Simulation summary

Crystal  Space group  Case  Theory  Remark  Result  observed
monoclinic AgOCN  P21/m  -  r2SCAN and r2SCAN+rVV10  -  highest polar longitudinal frequency 2347 cm-1  -
Cu2(SeO3)2·H2O  P21/c  -  r2SCAN  -  shear modulus 24.0 GPa; Young's modulus 61.2 GPa; Poisson ratio 0.28; density 4.29 g/cm³; hydrostatic bulk modulus 40.5 GPa; universal anisotropy index 0.97  -
orthorhombic PdPS  Pbcn  -  r2SCAN+rVV10  -  energy above hull 0.0 meV/atom; cohesive energy 4.20 eV/atom; density 5.18 g/cm³  density 5.23 g/cm³ (PdPS type, 298 K, X-ray density)
BaIr2Si2  P21/c  (001) surface, ending in half a plane of Ba over Ir, Si, Ir, Si, Si, Ir, Si, Ir, 2 Ba and Ir  r2SCAN  -  surface energy 1.29 J/m2  -
rhombohedral platinum zinc oxide (PtZnO2)  R-3m  -  MS-B86bl  doubtful: it includes the strain energy of another functional's geometry  formation energy -0.59 eV/atom  -
monoclinic KAlP4O12  C2/m  -  r2SCAN  -  electrons per atom (filled shells, K 3p) 6.0; band centre from the valence band top (filled shells, K 3p) -10.42 eV; electrons per atom (filled shells, Al 3p) 0.8; band centre from the valence band top (filled shells, Al 3p) -5.78 eV; electrons per atom (filled shells, P 3p) 1.2; band centre from the valence band top (filled shells, P 3p) -6.03 eV  -
tetragonal lanthanum iron silicide (LaFeSi)  P4/nmm  -3% equibiaxial strain in (100)  MN15-L  -  density of states within about 0.2 eV of the Fermi level 0.868 states/eV per atom  -
monoclinic CoFeP4O12  C2/c  -  r2SCAN+U  -  elastic constant (C11) 82.7 GPa; elastic constant (C12) 40.2 GPa; elastic constant (C13) 41.7 GPa; elastic constant (C22) 142 GPa; elastic constant (C23) 65.7 GPa; elastic constant (C33) 102 GPa  -